- ordered ZnTe₀.₂₅S₀.₂₅Se₀.₅ in P1, triclinic: GGA-PBEsol atomic volume 22.8 Å3/atom
- ordered BaGe₀.₅Si₀.₅ in P2₁/m, monoclinic: r²SCAN atomic volume 32.4 Å3/atom
- TlCrO2Cl2 in Pmm2, spins alternating (001) planes: rVV10 atomic volume 18.6 Å3/atom
- ordered InTe₀.₂₅Se₀.₅S₀.₂₅ in P3m1, trigonal: rev-vdW-DF2 atomic volume 30.7 Å3/atom
- SrLaCrO4 in I4mm: r2SCAN+U atomic volume 13.3 Å3/atom
- Cu2AgZn6 in C2/m: r²SCAN atomic volume 13.7 Å3/atom
- CaPdAuAg in I-4m2, tetragonal: GGA-PBEsol atomic volume 18.1 Å3/atom
- ZrWS₅ in Cmcm, orthorhombic: r2SCAN+rVV10 atomic volume 20.8 Å3/atom
- Ag₂InSeS₂ in Cc, monoclinic: r²SCAN atomic volume 24.9 Å3/atom
- Ca₅BC₄Cl₃ in Cmcm, orthorhombic: r²SCAN atomic volume 19.3 Å3/atom
- TiAlPt10P2 in I4/mmm: mBEEF atomic volume 14.5 Å3/atom
- ordered LaAl₂Sn₀.₅Si₁.₅ in Amm2, orthorhombic: mBEEF atomic volume 20.3 Å3/atom